Simulation summary

Crystal & Symmetry & Case & experiment & Theory & Remark & Result \\
\hline
weissbergite (TlSbS$_{2}$) & - & - & smallest direct gap = 1.69 eV (300 K, reflectivity) & vdW-DF-cx & - & calculated minimum direct band gap 1.05 eV \\
Sc3Sn & P63/mmc & - & - & r2SCAN & - & mean density of states in a window of roughly ±0.2 eV centred on E$_{F}$ 1.651 states/eV per atom \\
trigonal Ni$_{2}$AuSn$_{2}$ & No. 156 & at 3 GPa & - & MACE-MPA-0 (machine-learned potential) & - & lowest zone-centre optic mode frequency (negative when imaginary) 75.52 1/cm \\
amorphous Al$_{2}$O$_{3}$-doped HfO$_{2}$ (4.2 mol% Al$_{2}$O$_{3}$) & - & - & - & r2SCAN+rVV10 & a learned potential made the glass; this method failed its lab check; its conductivities tend to be low & thermal conductivity at room temperature from Allen-Feldman theory 0.835 W/m·K; heat diffusivity at room temperature 0.327 mm²/s \\
V5Si & Cmmm & - & - & r2SCAN & - & magnetic moment 0.00 Bohr magnetons per atom \\
cubic Au$_{3}$TiTe$_{4}$ & No. 215 & - & - & r2SCAN+rVV10 & - & mean atomic volume 28.9 Å^3/atom \\
rhombohedral PaNBr & No. 166 & - & - & r2SCAN+rVV10 shifted to the HSE06 gap & - & calculated onset energy in excess of the band gap E$_{g}$ 0.09 eV; lowest photon energy with direct absorption coefficient α$_{dir}$ ≥ 10 μm⁻¹ 0.91 eV; linear absorption coefficient (direct transitions, 589 nm) 18 per μm; ideal solar cell efficiency for a 0.5 μm thick absorber with direct absorption only 24.2 % \\
HfZrO4 & Pc & Ga on Hf's site next to interstitial H, an ordered alloy & - & HSE06 & - & binding energy (> 0 is attractive) for (Ga$_{Hf}$–H$_{i}$)$^{+}$ from Ga$_{Hf}^{0}$ + H$_{i}^{+}$ 0.28 eV; binding energy (> 0 is attractive) for (Ga$_{Hf}$–H$_{i}$)$^{0}$ from Ga$_{Hf}^{-}$ + H$_{i}^{+}$ 0.59 eV; binding energy (> 0 is attractive) for (Ga$_{Hf}$–H$_{i}$)$^{2-}$ from Ga$_{Hf}^{-}$ + H$_{i}^{-}$ -0.01 eV \\
C12H10CoN6O6 & P21/c & - & - & r2SCAN+rVV10 & - & energy above hull (E$_{hull}$) 216 meV per atom; cohesion energy 5.12 eV atom⁻¹; crystal density 1.88 g/cm^3 \\
tetragonal Hf$_{3}$Ni$_{4}$Sb$_{4}$ & No. 121 & - & - & r2SCAN & signs depend on the cell's orientation & piezoelectric matrix element d$_{14}$ (strain-charge form) 0.3 pC/N; piezoelectric matrix element d$_{36}$ (strain-charge form) 0.8 pC/N \\
LaCuAl & P-62m & - & - & r2SCAN & - & N(E$_{F}$) 0.51 per eV per atom \\
hexagonal Zr$_{4}$InAsN$_{2}$ & No. 187 & - & - & r2SCAN & - & 4d-projected electron count per Zr site in the occupied bands 2.8; occupied Zr 4d band centre relative to E$_{F}$ -3.07 eV; 5s-projected electron count per In site in the occupied bands 1.2; occupied In 5s band centre relative to E$_{F}$ -5.72 eV; 5p-projected electron count per In site in the occupied bands 2.2; occupied In 5p band centre relative to E$_{F}$ -2.67 eV \\
orthorhombic LiIn$_{2}$GeBr$_{5}$ & No. 36 & - & - & r2SCAN+rVV10 & - & mean atoms-in-molecules (AIM) charge on Li 0.89 e; mean atoms-in-molecules (AIM) charge on In 0.74 e; mean atoms-in-molecules (AIM) charge on Ge 0.99 e; mean atoms-in-molecules (AIM) charge on Br -0.68 e \\
orthorhombic Zr$_{3}$PdO & No. 63 & - & - & r2SCAN & - & CIELAB lightness L* 81; CIELAB a* -2; color parameter b* 4; CIE 1976 a,b chroma 4 \\
Ca3AlP3 & Pnma & interstitial Al & - & HSE06 & further charges may be stable & (2+/3+) triple donor level above the valence band 1.13 eV; (2+/3+) triple donor level below the conduction band 0.43 eV; (+/2+) double donor level above the valence band 1.30 eV; (+/2+) double donor level below the conduction band 0.26 eV; (0/+) donor level above the valence band 1.54 eV; (0/+) donor level below the conduction band 0.02 eV \\
tetragonal Hf$_{3}$Si$_{2}$ & No. 127 & - & a = 7, c = 3.671 Å (U3Si2 type) & HSE06 & - & lattice parameter a 7.001 Å; c-axis lattice parameter 3.686 Å \\